Computed values

MACE-MPA-0 (machine-learned potential) gives Nb8 Ni3 Pt1 in C2/m a cell volume V (Z = 2) of 386.6 Å³. r2SCAN+rVV10 gives Co1 Te4 Zn3 in P-4m2 a unit cell volume (8 atoms) of 220.2 Å³. HSEsol predicts that Cu2 Si1 Te3 in Cc has a unit-cell volume (24 atoms) of 608.4 Å³ and a volume per atom of 25.35 Å³. DFT (PBEsol) predicts that MgCdGa7 in Imm2 has a conventional cell volume of 328.7 Å³ and a number of formula units Z of 2. DFT (r2SCAN) gives CsLiCdTe2 in I-4m2 a unit cell volume of 344.7 Å³ and a number of formula units Z of 2. r2SCAN+rVV10 gives Al3 Se6 Y1 in P-31m a cell volume of 515.8 Å³, a number of atoms in the cell of 20 and a volume per atom of 25.79 Å³. DFT (r2SCAN) predicts that ZrTiNb2Ge2 in Fmm2 has a volume of the unit cell of 428.2 Å³, a number of formula units Z of 4 and a volume per atom of 17.84 Å³. DFT (PBEsol) predicts that Ga3 Hf1 Ir2 Os2 in R3m has a conventional cell volume (hexagonal axes, 24 atoms) of 347.3 Å³. BEEF-vdW gives Hf3S5Te in P3m1 a volume of the conventional unit cell of 230.2 Å³ and a number of formula units Z of 1. r2SCAN+D3(BJ) predicts that C2H4N4 in Cc has a cell volume of 371.6 Å³ and a number of formula units Z of 4. DFT (r2SCAN) gives Ce2 O27 W9 in R-3 a cell volume V (hexagonal axes) of 1531 Å³ and a number of atoms in the cell of 114. DFT (PBEsol) gives Mo4 Ni1 Pt1 in P2/m a conventional cell volume (12 atoms) of 173.3 Å³. DFT (r2SCAN) gives Al2 Gd1 Ni1 in Cmcm a unit-cell volume (Z = 4) of 288.3 Å³. r2SCAN+rVV10 gives As4 Mg1 Ni5 in P-1 a volume of the conventional unit cell of 559.2 Å³ and a number of formula units Z of 4. DFT (PBEsol) gives Mg1 Se2 Zn1 in P3m1 a volume of the conventional unit cell of 96.76 Å³, a number of formula units Z of 1 and a volume per atom of 24.19 Å³. HSEsol predicts that Cu16CdZn7Si7PoTe32 in P-42m has a unit cell volume of 1701 Å³, a number of atoms in the cell of 64 and a volume per atom of 26.58 Å³.